DFT results

## CrTeBr (No. 156)
r2SCAN+rVV10 results
energy above the convex hull: 0.0 meV/atom
atomisation energy per atom: 3.32 eV atom⁻¹
calculated density: 5.40 g cm⁻³
SOC-corrected formation energy: -0.733 eV atom⁻¹

## BaMg2Pb2 (No. 129)
HSE06+SOC results
S_undoped(600 K): -38 μV K⁻¹
S_undoped(900 K): -45 μV K⁻¹

## Ba2CrO4 (No. 14)
r2SCAN+U results
heat of formation: -2.77 eV atom⁻¹

## BiAlTeO6 (P-31c), (0001) surface
r2SCAN meta-GGA results
surface ionization potential (IP): 5.44 eV